Ir₃Zr₂Hf (space group No. 71) | DFT (r2SCAN) | states at Fermi level with spin-orbit coupling: 0.32 per eV per atom | cohesive energy with spin-orbit coupling: 7.07 eV/atom
Au₂Sb (space group No. 12) | DFT (r2SCAN) | states at Fermi level with spin-orbit coupling: 0.37 per eV per atom
Cu₂RbTeSe (space group No. 107) | DFT (r2SCAN) | states at Fermi level with spin-orbit coupling: 0.29 per eV per atom
Fe2RhPt (space group P4/mmm) | DFT (r2SCAN) | states at Fermi level with spin-orbit coupling: 0.56 per eV per atom | cohesive energy with spin-orbit coupling: 5.15 eV/atom